r2SCAN+rVV10 gives triclinic C2H6K3O8P in P-1 a bulk modulus K of 31 GPa.